crystal & symmetry & system & functional & result \\
\hline
Al$_2$Au$_2$Sr & I4/mmm & - & r²SCAN & volume 21 Å³/atom \\
C$_{14}$H$_6$CrO$_6$S & P$\bar{1}$ & - & r2SCAN+rVV10 & energy above hull 350 meV/atom; cohesive energy 5.54 eV/atom; density 1.76 g/cm³ \\
CdCu$_2$GeSe$_3$S & Cm & $\mathrm{Sb_{Ge}}$ center & r2SCAN with HSE06 band edges & unpaired electrons (charge +1) 0.00; unpaired electrons (charge 0) 1 \\
UHCl$_6$ & P$\bar{1}$ & - & r2SCAN+rVV10 shifted to the HSE06 gap & refractive index at long wavelengths 1.83; electronic permittivity 3.34; refractive index at 589 nm 1.87; birefringence at long wavelengths 0.197; birefringence at 589 nm 0.213; Abbe number 29 \\